boron arsenate (100) [I4̄]/xenon(100) [Fm3̄m]; r2SCAN+rVV10 with HSE06 band edges; valence offset (film less substrate): -3.12 eV; conduction offset (film less substrate): -3.35 eV
In2AsSb2P5 [I-4m2]; r2SCAN; density of states within about 0.2 eV of the Fermi level: 0.317 states/eV per atom
KCuZrS₃ [Cmcm, No. 63], substitutional vanadium on the zirconium site; r2SCAN with HSE06 band edges; zero phonon line (electron capture at charge 0): 0.88 eV; relaxation energy (electron capture at charge 0): 0.49 eV; mean phonon energy (electron capture at charge 0): 31 meV; lower bound on the Huang Rhys factor (electron capture at charge 0): 15.9; classical barrier to nonradiative capture (electron capture at charge 0): 0.08 eV
cobalt(II) hydroxide [C2/m, No. 12]; r2SCAN+U+rVV10; computed band gap: 2.97 eV
CuIn₂Te₄ [C2/m, No. 12]; r2SCAN+rVV10; unscreened plasma energy of free electrons: 2.53 eV; least unscreened plasma energy over polarisations: 0.95 eV; lowest plasmon: 15.09 eV; sunlight absorbed by an opaque piece: 61 %; daylight through a 10 nm film: 38 %; width of hyperbolic range: 0.19 eV
MgMn3SeSTe2 [Cm], on the lattice of MgCd3SeSTe2; PBEsol; largest spin moment on one atom: 4.361 μB
Hf₂NbAl [Fm3̄m, No. 225]; r2SCAN; shear modulus: 52 GPa; Young's modulus: 137 GPa
Ir₂RhCu [I4̄m2, No. 119]; r2SCAN; density: 16.98 g/cm³; mean distance to the nearest neighbour: 2.667 Å; lattice constant a: 3.772 Å; lattice constant c: 7.576 Å; mean distance from the Cu site to its 12 nearest neighbours: 2.671 Å
Sr2SiSe2S2 [P21/m], holes; r2SCAN+SOC; Seebeck coefficient at 900 K (doping 1e+18 per cm³): 647 μV/K; Seebeck coefficient at 900 K (doping 1e+19 per cm³): 450 μV/K; Seebeck coefficient at 900 K (doping 1e+20 per cm³): 257 μV/K; Seebeck coefficient at 900 K (doping 1e+21 per cm³): 89 μV/K
Ba₂NiIrO₆ [Fm3̄m, No. 225]; r2SCAN+U; mean electron mass: 3.00 electron masses
ScRuAl₄ [Pmma, No. 51]; r2SCAN; unscreened plasma energy of free electrons: 3.88 eV; least unscreened plasma energy over polarisations: 3.37 eV; lowest plasmon: 16.50 eV; plasmonic quality −ε1/ε2 at 633 nm: 0.10; sunlight absorbed by an opaque piece: 44 %; daylight through a 10 nm film: 23 %
MgRhAuZn [Pmmm, No. 47]; r2SCAN; wavelength (dip in reflectance): 460 nm; reflectance (dip in reflectance): 46 %
BaAuScTe2Se [Cmcm]; r2SCAN+rVV10; quadrupole coupling size (Sc): 9.26 MHz; highest NQR line (Sc): 1.95 MHz; field gradient Vzz (Te): 20.2 ×10²¹ V/m²; field gradient's asymmetry (Te): 0.27; field gradient Vzz (Se): -7.74 ×10²¹ V/m²; field gradient's asymmetry (Se): 0.96
Y₃Mg₃IrCuGa [P6̄, No. 174]; r2SCAN; shear modulus: 31.7 GPa; Young's modulus: 82.5 GPa; Poisson ratio: 0.30; density: 5.68 g/cm³; hydrostatic bulk modulus: 69.1 GPa; universal anisotropy index: 0.89
ordered zinc-blende In₀.₅Ga₀.₅As, Moᵢ migration, q = +2, unpaired electrons: 2; r2SCAN (remark: The search reached its limit of time before it had tried every likely hop, so a lower path is likelier than usual; If the spin changes on the way, to 4 unpaired electrons, the barrier in r2SCAN could be as low as 0.62 eV; If the spin changes on the way, to 4 unpaired electrons, the barrier in HSE06 could be as low as 0.62 eV); migration barrier (within the (0 0 1) plane): 0.85 eV
Ca3CdBr8 [R-3m]; r2SCAN+rVV10; electron density of states mass: 0.77 m_e; effective density of conduction states at 300 K: 1.7e+19 per cm³; distance to the next conduction band: 1.85 eV; hole mass: 1.8 m_e; hole density of states mass: 2.0 m_e; effective density of valence states at 300 K: 7.3e+19 per cm³